| Crystal | Space group | Method | vib. free energy (50 K) [meV atom⁻¹] | vib. free energy (100 K) [meV atom⁻¹] | vib. free energy (200 K) [meV atom⁻¹] | vib. free energy (298 K) [meV atom⁻¹] | vib. free energy (600 K) [meV atom⁻¹] | vib. free energy (1000 K) [meV atom⁻¹] |
|---|---|---|---|---|---|---|---|---|
| Ca$_2$Cu$_2$Ga | Immm | r2SCAN | 25 | 20 | -1 | -35 | -181 | -434 |
| Ba$_3$SrBiO$_6$ | R$\bar{3}$ | r2SCAN | 39 | 35 | 17 | -10 | -136 | -362 |